DFT results

Within GGA-PBEsol, the hafnium tin arsenide Hf₂SnAs₃ in P4̄m2, tetragonal is found to have a unit cell volume of 117.6 Å³ and a number of atoms in the cell of 6.